BaAgZn2 (R3m) by r²SCAN → mean atoms-in-molecules (AIM) basin volume for Ba 31.9 Å³, mean atoms-in-molecules (AIM) basin volume for Ag 26.7 Å³, mean atoms-in-molecules (AIM) basin volume for Zn 21.9 Å³
Ba2In6Ga3 (P-62m) by r²SCAN → mean atoms-in-molecules (AIM) basin volume for Ba 29.2 Å³, mean atoms-in-molecules (AIM) basin volume for In 28.6 Å³, mean atoms-in-molecules (AIM) basin volume for Ga 25.1 Å³
chalcopyrite MgSnAs2 by r²SCAN+rVV10 → mean atoms-in-molecules (AIM) basin volume for Mg 7.2 Å³, mean atoms-in-molecules (AIM) basin volume for Sn 24.8 Å³, mean atoms-in-molecules (AIM) basin volume for As 38.7 Å³
rhombohedral cesium rubidium plutonium fluoride (Cs2RbPu3F12) (R-3m) by r²SCAN+U → mean atoms-in-molecules (AIM) basin volume for Cs 41.5 Å³, mean atoms-in-molecules (AIM) basin volume for Rb 27.7 Å³, mean atoms-in-molecules (AIM) basin volume for Pu 19.6 Å³, mean atoms-in-molecules (AIM) basin volume for F 19.7 Å³
tetragonal nickel gallium germanide (Ni9Ga2Ge) (P4/mmm) by r²SCAN → mean atoms-in-molecules (AIM) basin volume for Ni 11.0 Å³, mean atoms-in-molecules (AIM) basin volume for Ga 10.9 Å³, mean atoms-in-molecules (AIM) basin volume for Ge 12.3 Å³
Pt2AsO6 (P42/mnm) by r²SCAN → mean atoms-in-molecules (AIM) basin volume for Pt 12.7 Å³, mean atoms-in-molecules (AIM) basin volume for As 7.3 Å³, mean atoms-in-molecules (AIM) basin volume for O 10.6 Å³
orthorhombic Y2B3C2 (Cmmm) by r²SCAN → mean atoms-in-molecules (AIM) basin volume for Y 14.1 Å³, mean atoms-in-molecules (AIM) basin volume for B 7.6 Å³, mean atoms-in-molecules (AIM) basin volume for C 16.8 Å³
rhombohedral ordered Rb1.5Li1.5As (R-3m) by r²SCAN+rVV10 → mean atoms-in-molecules (AIM) basin volume for Rb 31.8 Å³, mean atoms-in-molecules (AIM) basin volume for Li 4.7 Å³, mean atoms-in-molecules (AIM) basin volume for As 67.0 Å³
Sr2ScOsO6 double perovskite by r²SCAN → mean atoms-in-molecules (AIM) basin volume for Sr 16.0 Å³, mean atoms-in-molecules (AIM) basin volume for Sc 8.0 Å³, mean atoms-in-molecules (AIM) basin volume for Os 10.4 Å³, mean atoms-in-molecules (AIM) basin volume for O 12.9 Å³
tetragonal Mg-Ag-Sn compound Mg6AgSn (P4/mmm) by r²SCAN → mean atoms-in-molecules (AIM) basin volume for Mg 10.1 Å³, mean atoms-in-molecules (AIM) basin volume for Ag 53.9 Å³, mean atoms-in-molecules (AIM) basin volume for Sn 54.2 Å³
orthorhombic Sc-Co-Ga compound Sc6Co5Ga (Immm) by r²SCAN → mean atoms-in-molecules (AIM) basin volume for Sc 11.0 Å³, mean atoms-in-molecules (AIM) basin volume for Co 21.1 Å³, mean atoms-in-molecules (AIM) basin volume for Ga 24.0 Å³
orthorhombic tantalum iron boride (Ta2FeB2) (Immm) by r²SCAN → mean atoms-in-molecules (AIM) basin volume for Ta 12.6 Å³, mean atoms-in-molecules (AIM) basin volume for Fe 11.1 Å³, mean atoms-in-molecules (AIM) basin volume for B 9.8 Å³